{"formula": "Al4PN2Sb", "sg": "P-4m2", "xc": "hybrid DFT (HSE06)", "conventional cell volume (Z = 1) [Å³]": 128.4}
{"formula": "Y2Ag", "sg": "I4/mmm", "xc": "DFT (r2SCAN)", "conventional cell volume [Å³]": 163.5, "number of formula units Z": 2}
{"formula": "KCO3", "sg": "P-1", "xc": "DFT (r2SCAN)", "conventional cell volume [Å³]": 154.9, "number of atoms in the cell": 10}
{"formula": "HfZr3O8", "sg": "Pm", "xc": "DFT (PBEsol)", "conventional cell volume [Å³]": 140.4, "number of formula units Z": 1}
{"formula": "RuSi31B16P16", "sg": "C2", "xc": "DFT (r2SCAN)", "conventional cell volume (128 atoms) [Å³]": 1947}
{"formula": "SrCaI4", "sg": "P2/m", "xc": "HSE06+D3", "conventional cell volume (6 atoms) [Å³]": 268.5}
{"formula": "SnCuO2", "sg": "P4mm", "xc": "PBE+D3(BJ)", "remark": "doubtful", "conventional cell volume [Å³]": 61.12, "number of formula units Z": 1}
{"formula": "Ti4GaC2Se", "sg": "P-6m2", "xc": "DFT (r2SCAN)", "conventional cell volume (Z = 1) [Å³]": 108.4}
{"formula": "MgCdSi2P4", "sg": "Pc", "xc": "r2SCAN+rVV10", "conventional cell volume [Å³]": 334.9, "number of atoms in the cell": 16}
{"formula": "HfO2", "sg": "Pbcn", "xc": "DFT (PBE)", "conventional cell volume (Z = 4) [Å³]": 146.8, "volume per atom [Å³]": 12.23}
{"formula": "TaO2F", "sg": "P4/mmm", "xc": "DFT (r2SCAN)", "conventional cell volume (4 atoms) [Å³]": 60.48}
{"formula": "Bi2Sb2Se3S3", "sg": "Cm", "xc": "PBE+D3(BJ)", "conventional cell volume [Å³]": 522.9, "number of formula units Z": 2}